First-principles data

Formula	Space group	Method	Remark	Result
amorphous (TiO2)0.895(Sc2O3)0.053(ZrO2)0.053	-	r2SCAN+rVV10	a learned potential made the glass	mass density 4.02 g/cm3
amorphous Ge34As32Te34	-	r2SCAN+rVV10	a learned potential made the glass	mass density 5.20 g/cm3
BiC3Pd5	P312	r2SCAN	-	ρ 10.01 g/cm3; energy above the lowest-energy combination of other phases 32 meV atom⁻¹; atomization energy per atom 5.17 eV per atom; DOS(E_F) 0.41 per eV per atom
Po2Te	P4/mmm	r2SCAN	-	ρ 8.47 g/cm3; energy above the lowest-energy combination of other phases 59 meV atom⁻¹; atomization energy per atom 2.16 eV per atom; DOS(E_F) 0.57 per eV per atom